At the r2SCAN meta-GGA level, Ti3O3N2 (Cm) (remark: signs depend on the cell's orientation) shows a nonlinear optical coefficient d12 of -20.7 pm/V, a nonlinear optical coefficient d13 of 13.6 pm/V, a nonlinear optical coefficient d11 of -10.3 pm/V, a nonlinear optical coefficient d32 of -4.11 pm/V, a nonlinear optical coefficient d31 of -0.99 pm/V and a nonlinear optical coefficient d33 of 0.21 pm/V.

At the PET-OMAD-S (machine-learned potential) level, SrYKSe3 (Cmcm) (remark: doubtful: the cell's symmetry or starting geometry may have kept it from a lower structure) shows a volume of 52.8 Å³/atom.

According to r2SCAN+rVV10, a film of NiAl(110) on N-terminated TaN(11−21) (ε-TaN structure) has an ideal work of separation of 2.72 J m-2, a work of adhesion Wad (at most 2γ_metal) of 2.72 J m-2, a contact angle of 68.8 deg and an interfacial spacing d of 1.44 Å.

According to N12, trigonal Hf3S4SeTe (P3m1) has an electronic DOS in a window of about ±0.2 eV centered on the Fermi energy of 0.213 states/eV per atom.

At the r2SCAN+SOC level, hexagonal Cu3In (P-6m2) shows a calculated energy band gap of 0.00 eV.

At the r2SCAN+U+rVV10 level, monoclinic Ni3Na2O5(10-2) surface (C2/m) shows a specific surface energy of 0.86 J m-2.

According to r2SCAN+DMFT at 600 K with a fixed double counting, paramagnetic, KCu2Ni2S3 (Pmm2) (double counting: fixed, bands: r2scan, kelvin: 600) has a paramagnetic DMFT band gap of 0.0 eV, a largest long-lived local moment of the paramagnet along a single axis from dynamical mean-field theory of 0.42 μB and a max. local √⟨m_z²⟩ (DMFT) of 1.03 μB.

According to r2SCAN meta-GGA, Zr3BBi (Cmcm) has a Zr 4d partial density of states at the Fermi level per eV per Zr atom of 0.69, a B 2p partial density of states at the Fermi level per eV per B atom of 0.14, a Bi 6s partial density of states at the Fermi level per eV per Bi atom of 0.005 and a Bi 6p partial density of states at the Fermi level per eV per Bi atom of 0.11.